Q: What does r2SCAN give for Ru5CuSi4 (space group #123)?
A: The shear modulus is 101 GPa, the Young's modulus is 269 GPa, the Poisson ratio is 0.33, the density is 9.09 g/cm³, the hydrostatic bulk modulus is 256 GPa and the universal anisotropy index is 0.43.

Q: What does r2SCAN give for AgIrAsO6 (space group #163)?
A: The shear modulus is 33.8 GPa, the Young's modulus is 91.0 GPa, the Poisson ratio is 0.35, the density is 7.39 g/cm³, the hydrostatic bulk modulus is 72.2 GPa and the universal anisotropy index is 5.5.

Q: What does r2SCAN+U give for Li6Mn2O7 (space group #2)?
A: The shear modulus is 81 GPa and the Young's modulus is 195 GPa.

Q: What does r2SCAN give for SrMgCl4 (space group I41/a)?
A: The shear modulus is 12 GPa and the Young's modulus is 33 GPa.

Q: What does PBEsol give for CaAl2Ge2 (space group P-3m1)?
A: The shear modulus is 40 GPa and the Young's modulus is 98 GPa.

Q: What does r2SCAN give for CaRuSi2 (space group #11)?
A: The shear modulus is 57.5 GPa, the Young's modulus is 148 GPa, the Poisson ratio is 0.29, the density is 4.54 g/cm³, the hydrostatic bulk modulus is 116 GPa and the universal anisotropy index is 0.32.

Task: estimate the r2SCAN result for Ti6ZnIn (space group Pm-3).
Answer: shear modulus 68.7 GPa, Young's modulus 170 GPa, Poisson ratio 0.24, density 5.69 g/cm³, hydrostatic bulk modulus 108 GPa and universal anisotropy index 0.09

Q: What does r2SCAN+rVV10 give for Be5Se4S (space group I-4m2)?
A: The shear modulus is 59 GPa and the Young's modulus is 145 GPa.

Q: What does r2SCAN give for BaSr14Ca (space group #123)?
A: The shear modulus is 4.8 GPa, the Young's modulus is 12.5 GPa, the Poisson ratio is 0.30, the density is 2.63 g/cm³, the hydrostatic bulk modulus is 10.5 GPa and the universal anisotropy index is 9.5.

Q: What does r2SCAN give for LiN (space group #71)?
A: The shear modulus is 49.7 GPa, the Young's modulus is 120 GPa, the Poisson ratio is 0.21, the density is 1.94 g/cm³, the hydrostatic bulk modulus is 67.0 GPa and the universal anisotropy index is 1.3.

Q: What does r2SCAN give for MgRh6SiSb3 (space group P-6m2)?
A: The shear modulus is 35.1 GPa, the Young's modulus is 98.7 GPa, the Poisson ratio is 0.40, the density is 9.35 g/cm³, the hydrostatic bulk modulus is 172 GPa and the universal anisotropy index is 2.3.

Task: estimate the r2SCAN result for Zr8Re (space group #12).
Answer: shear modulus 41 GPa and Young's modulus 107 GPa